DFT results

| Compound | Symmetry | System | Theory | Remark | Result |
|---|---|---|---|---|---|
| La3BSe6 | Cmc21 | - | r²SCAN+rVV10 | - | B–Se nearest-neighbor distance 2.09 Å; La–Se nearest-neighbor distance 2.88 Å |
| AgSeF5 | Cc | - | DFT-r2SCAN | - | centre wavenumber of the strongest Raman band 507 1/cm; area % of the strongest Raman peak 26; Raman efficiency dS/dΩ of the most intense line 140 ×10⁻⁹ per cm per sr; summed Raman efficiency ΣS_i (all peaks) 540 ×10⁻⁹ per cm per sr; average electronic permittivity ε_el 2.64 |
| KBaI3 | Cmcm | - | r²SCAN+rVV10 shifted to the HSE06 gap | - | absorption threshold for vertical transitions at α = 1 μm⁻¹ 4.96 eV; computed E_onset − E_g 0.49 eV; absorption threshold for vertical transitions at α = 10 μm⁻¹ 5.27 eV; direct absorption coefficient at 589 nm 0.00 per μm; ideal PCE at 0.5 μm absorber thickness (direct transitions only) 0.0 % |
| NbMoRuCo | F-43m | - | DFT-PBEsol | - | avg. Fermi velocity v_F 1.931 10⁵ m/s; spin polarization around the Fermi energy -30.79 %; largest on-site spin moment 0.469 μB; magneto-crystalline anisotropy energy per atom (positive values indicate an easy axis) 0.000 meV/atom; K_u 0.000 MJ/m³ |
| interstitial hydrogen impurity at the interface between Au(001) and β-Ga2O3(100) | - | 2.83 × 10¹⁴ atoms per square centimeter | DFT-HSE06 | a lone dopant may differ; an idealized interface; the same calculation in r2SCAN failed its lab check on Si and Ge | n-type SBH 0.69 eV; SBH for holes 3.49 eV |
| CaIrSi | P4/nmm | - | DFT-r2SCAN | - | ε_1 at 633 nm 1.2; imaginary part of the dielectric function at 633 nm 14 |
| beta-mercury peroxide | - | - | r²SCAN+rVV10 shifted to the HSE06 gap | - | computed E_onset − E_g 0.44 eV; absorption threshold for vertical transitions at α = 10 μm⁻¹ 2.77 eV; direct absorption coefficient at 589 nm 0.00 per μm; ideal PCE at 0.5 μm absorber thickness (direct transitions only) 13.2 % |
| SrSn2Bi(10-14) surface | R-3m | - | DFT-r2SCAN | - | γ_surf 0.36 J/m^2 |
| Co2Ag2Cu | I4mm | - | EAM (force field) | - | bulk modulus B_0 127 GPa |
| C10H6B2F4N4 | C2/m | - | HSE06+D3(BJ) | without LO-TO splitting | maximum zone-center phonon frequency (no LO-TO splitting) 3484 1/cm |
| Li2In3Sn3 | Imm2 | - | DFT-r2SCAN | - | RMS Fermi velocity v_F,rms 8.11 10⁵ m/s; a-axis plasma energy ħω_p 4.10 eV; b-axis plasma frequency 3.92 eV; plasma frequency ω_p along c 4.01 eV |
| CrVO4-type indium phosphate | - | Zr-for-In substitution (ZrIn) | r²SCAN with HSE06 band edges | further charges may be stable | PL FWHM (300 K, hole capture, initial charge 0) 0.72 eV |